First-principles data

Q: What does r²SCAN+rVV10 with HSE06 band edges give for Ag on the Zn site (Ag_Zn) in tetragonal AgZn2AlTe4 in I-42m, tetragonal (at the allowed chemical potentials that minimize its formation energy)?
A: The formation energy with the Fermi level at midgap is -0.13 eV.

Q: What does PET-OMat-S+D3(BJ) (machine-learned potential) give for monoclinic Li2BrI in Cm, monoclinic?
A: The B0 is 20 GPa.

Task: estimate the r²SCAN result for hexagonal NiPdP in P-62m, hexagonal.
Answer: nickel 3d density of states at the Fermi energy per eV per nickel atom 0.73, palladium 4d density of states at the Fermi energy per eV per palladium atom 0.41 and phosphorus 3p density of states at the Fermi energy per eV per phosphorus atom 0.51

Q: What does DD-RSH-CAM give for an Al atom occupying a Si lattice site (Al_Si) in monoclinic BaSrMgSi2O7 in P21, monoclinic (2a site at (0.46, 0.2, 0.88))?
A: The (0/-) defect level above the top of the valence band is 3.07 eV and the (0/-) defect level below the bottom of the conduction band is 5.55 eV.

Q: What does r²SCAN give for cubic HfTi3CN3 in Pm-3m, cubic?
A: The B0 is 285 GPa.

Task: estimate the r²SCAN with HSE06 band edges result for a Cd vacancy (V_Cd) in monoclinic Cu2CdGeSe2S2 in C2, monoclinic (at the allowed chemical potentials that minimize its formation energy).
Answer: formation energy in the 0 charge state with the Fermi level at the valence band maximum 2.06 eV, formation energy in the -1 charge state with the Fermi level at the valence band maximum 2.12 eV and formation energy in the -2 charge state with the Fermi level at the valence band maximum 2.33 eV

Task: estimate the r²SCAN+rVV10 result for monoclinic C12H12N4O7 in P21, monoclinic.
Answer: energy offset between the first and second valence bands 0.00 eV

Q: What does r²SCAN give for trigonal Lu2O2S in P-3m1, trigonal (temp. 600 K)?
A: The κL is 6.8 W/m·K, the isotopically pure lattice thermal conductivity is 6.8 W/m·K, the lattice thermal conductivity including grain-boundary scattering (100 nm grains) is 4.7 W/m·K, the lattice heat diffusivity is 2.7 mm²/s, the isochoric volumetric heat capacity is 2.57 MJ/(m³ K) and the heat-capacity-weighted anharmonic phonon linewidth as a percentage of frequency is 2.6.

Task: estimate the DFT-LDA result for tetragonal TiHfO4 in I41/a, tetragonal.
Answer: volume 10.2 A^3/atom

Task: estimate the SevenNet-0 (machine-learned potential) result for orthorhombic Ta3WMo4Ru4Pt4 in Immm, orthorhombic.
Answer: formation energy -0.41 eV per atom

Task: estimate the r²SCAN+rVV10 shifted to the HSE06 gap result for trigonal PbCd2Cl6 in P-31m, trigonal.
Answer: ordinary refractive index at 589 nm 1.99 and nc(589 nm) 1.98

Q: What does r²SCAN give for monoclinic Mg3ZnIn in C2/m, monoclinic?
A: The elastic constant C46 is -0.3 GPa.

Task: estimate the r²SCAN+U result for tetragonal RbK2Mn2F7 in I4/mmm, tetragonal.
Answer: ab-plane effective electron mass 0.52 mₑ and electron effective mass along the c axis 0.56 mₑ

Task: estimate the r²SCAN with HSE06 band edges result for a BeCo/α-Ga2O3(11-20) Schottky junction (remark: this method failed its lab check).
Answer: φBn -0.09 eV and φBp 4.71 eV

Task: estimate the r²SCAN result for orthorhombic SrCu2SiS4 in I222, orthorhombic.
Answer: Si–S nearest-neighbor distance 2.14 Å, Cu–S nearest-neighbor distance 2.22 Å and Sr–S nearest-neighbor distance 3.11 Å

Q: What does r²SCAN+rVV10 give for triclinic C14H17F2NO4 in P-1, triclinic?
A: The 2p orbital population per C atom (occupied states) is 2.6, the DOS-weighted average of E − E_VBM over occupied C 2p states is -5.30 eV, the 1s orbital population per H atom (occupied states) is 0.7, the DOS-weighted average of E − E_VBM over occupied H 1s states is -5.20 eV, the 2p orbital population per O atom (occupied states) is 4.4 and the DOS-weighted average of E − E_VBM over occupied O 2p states is -4.24 eV.